DFT results

r²SCAN with spin–orbit coupling predicts that RbAs in P212121 has a valence-band spin splitting of 0.00 meV, a spin-splitting coefficient α_VB of 0.21 eV Å, a spin-orbit-induced spin splitting in the conduction band of 0.00 meV and a conduction band spin splitting parameter α_c of 0.09 eV Å.
r²SCAN with spin–orbit coupling predicts that Ca4Ta2O9 in P63/m has a valence-band spin splitting of 0.00 meV, a spin-splitting coefficient α_VB of 0.00 eV Å, a spin-orbit-induced spin splitting in the conduction band of 0.00 meV and a conduction band spin splitting parameter α_c of 0.00 eV Å.
r²SCAN with spin–orbit coupling predicts that Bi2CuS3 in P-1 has a valence-band spin splitting of 0.00 meV, a spin-splitting coefficient α_VB of 0.00 eV Å, a spin-orbit-induced spin splitting in the conduction band of 0.00 meV and a conduction band spin splitting parameter α_c of 0.00 eV Å.
r²SCAN with spin–orbit coupling gives CsRbTlBr3 in P21/m a valence-band spin splitting of 0.00 meV, a spin-splitting coefficient α_VB of 0.00 eV Å, a spin-orbit-induced spin splitting in the conduction band of 0.00 meV and a conduction band spin splitting parameter α_c of 0.00 eV Å.
r²SCAN with spin–orbit coupling gives La(SeO3)F in P21/c a valence-band spin splitting of 0.00 meV, a spin-splitting coefficient α_VB of 0.00 eV Å, a spin-orbit-induced spin splitting in the conduction band of 0.00 meV and a conduction band spin splitting parameter α_c of 0.00 eV Å.
r²SCAN with spin–orbit coupling predicts that NaPHSe3 in C2/m has a valence-band spin splitting of 0.00 meV, a spin-splitting coefficient α_VB of 0.00 eV Å, a spin-orbit-induced spin splitting in the conduction band of 0.00 meV and a conduction band spin splitting parameter α_c of 0.00 eV Å.
r²SCAN with spin–orbit coupling predicts that C13H13F3O3S in Cc has a valence-band spin splitting of 0.00 meV and a spin-orbit-induced spin splitting in the conduction band of 0.00 meV.
r²SCAN with spin–orbit coupling gives Ca8Zn4Ge5Si3O28 in P1 a valence-band spin splitting of 0.00 meV and a spin-orbit-induced spin splitting in the conduction band of 0.00 meV.
r²SCAN with spin–orbit coupling gives C28H34N4O2 in P-1 a valence-band spin splitting of 0.00 meV, a spin-splitting coefficient α_VB of 0.00 eV Å, a spin-orbit-induced spin splitting in the conduction band of 0.00 meV and a conduction band spin splitting parameter α_c of 0.00 eV Å.
r²SCAN with spin–orbit coupling gives CaSeF6 in R-3 a valence-band spin splitting of 0.00 meV, a spin-splitting coefficient α_VB of 0.00 eV Å, a spin-orbit-induced spin splitting in the conduction band of 0.00 meV and a conduction band spin splitting parameter α_c of 0.00 eV Å.
r²SCAN with spin–orbit coupling predicts that Hg3ZrO2F6 in P-3m1 has a valence-band spin splitting of 0.00 meV, a spin-splitting coefficient α_VB of 0.00 eV Å, a spin-orbit-induced spin splitting in the conduction band of 0.00 meV and a conduction band spin splitting parameter α_c of 0.00 eV Å.
r²SCAN with spin–orbit coupling gives YScCS in P63mc a valence-band spin splitting of 0.00 meV, a spin-orbit-induced spin splitting in the conduction band of 0.00 meV and a conduction band spin splitting parameter α_c of 0.05 eV Å.
r²SCAN with spin–orbit coupling gives K6Ti2OS6 in P21/c a valence-band spin splitting of 0.00 meV, a spin-splitting coefficient α_VB of 0.00 eV Å, a spin-orbit-induced spin splitting in the conduction band of 0.00 meV and a conduction band spin splitting parameter α_c of 0.00 eV Å.
r²SCAN with spin–orbit coupling predicts that Ca4BiSbI2 in P2/m has a valence-band spin splitting of 0.00 meV, a spin-splitting coefficient α_VB of 0.00 eV Å, a spin-orbit-induced spin splitting in the conduction band of 0.00 meV and a conduction band spin splitting parameter α_c of 0.00 eV Å.
r²SCAN with spin–orbit coupling gives Ca3Mg5Si8O24 in P1 a valence-band spin splitting of 1 meV and a spin-orbit-induced spin splitting in the conduction band of 0.00 meV.
r²SCAN with spin–orbit coupling predicts that K6BaO4 in P63mc has a valence-band spin splitting of 0.00 meV and a spin-orbit-induced spin splitting in the conduction band of 0.00 meV.